Computed values

When In₆S₇(001) deposited on MgTe(101̄0) is calculated with r2SCAN+rVV10, the work of separation W_sep is 0.312 J/m2, the minimum distance across the interface d_min is 2.57 Å and the interface dipole Δ is -0.379 eV.

We ran r2SCAN+rVV10 on BP(110) deposited on SrSnO₃(001) and found that its work of separation W_sep is 2.72 J/m2, its minimum distance across the interface d_min is 1.43 Å and its interface dipole Δ is 1.52 eV.